First-principles data

Crystal  Symmetry  Functional  Result
Zr3RuN4  P-6m2  PET-OMAD-S (machine-learned potential)  conventional cell volume (Z = 1) 89.44 Å³
Hg₃SeTe₂  Cm  r2SCAN  conventional cell volume (12 atoms) 402.4 Å³; volume per atom 33.53 Å³
HfMoC₂ (hafnium molybdenum carbide)  P4/mmm  PET-MAD-S 1.6 (machine-learned potential)  conventional cell volume 44.86 Å³; number of formula units Z 1
Ni₇Li₅ intermetallic  Pmm2  r2SCAN  conventional cell volume (Z = 1) 137.5 Å³; volume per atom 11.46 Å³